| formula | space group | method | remark | result |
|---|---|---|---|---|
| InO2Y | P63/mmc, No. 194 | r²SCAN | - | cell volume 133.2 Å³; number of formula units Z 2 |
| In4Sb3Se | Pmm2, No. 25 | mBEEF | - | unit-cell volume (Z = 1) 219.7 Å³; volume per atom 27.46 Å³ |
| CaIn5Mg4 | P4/mmm, No. 123 | r²SCAN | - | conventional cell volume 239.3 Å³; number of atoms in the cell 10; volume per atom 23.93 Å³ |
| TlCl (thallium chloride) | Pm-3m, No. 221 | PET-OMAD-S (machine-learned potential) | - | unit cell volume 53.49 Å³; number of atoms in the cell 2 |
| ZnPdAu6 | I4/mmm | HSE | - | unit cell volume 269.0 Å³; number of atoms in the cell 16; volume per atom 16.81 Å³ |
| AgCoO2 (silver cobalt oxide) | R-3m, No. 166 | PET-OMAD-S (machine-learned potential) | - | volume of the conventional unit cell (hexagonal axes, 12 atoms) 128.2 Å³ |
| Ba3Ir2O9 | R-3m | r²SCAN | - | cell volume (hexagonal axes, Z = 3) 587.2 Å³ |
| AlSiTc | P4/nmm, No. 129 | r2SCAN+rVV10 | - | conventional cell volume 79.92 Å³; number of atoms in the cell 6 |
| BaGe2P2 | P42mc, No. 105 | r²SCAN | - | unit cell volume 501.0 Å³; number of atoms in the cell 20 |
| AgCuIn2Te4 | I-4, No. 82 | GGA-PBEsol | - | unit cell volume (Z = 2) 500.1 Å³ |
| F6K2MnNa | I4/mmm, No. 139 | r2SCAN+U | - | unit-cell volume (20 atoms) 284.6 Å³; volume per atom 14.23 Å³ |
| Co3Si | P63/mmc, No. 194 | r²SCAN | - | unit cell volume (8 atoms) 84.72 Å³ |
| B2 potassium iodide | - | PET-OMAD-S (machine-learned potential) | - | unit cell volume 75.50 Å³; number of atoms in the cell 2; volume per atom 37.75 Å³ |
| CoPtSi4 | R-3m, No. 166 | PET-OMat-S (machine-learned potential) | - | cell volume (hexagonal axes, Z = 3) 260.3 Å³ |
| Sb3AsNb4O16 | P1 | r2SCAN50+SOC | doubtful: the cell isn't fully relaxed | cell volume (24 atoms) 332.2 Å³ |
| Sc4Zr | I4/m, No. 87 | BEEF-vdW | - | volume of the conventional unit cell 239.4 Å³; number of formula units Z 2 |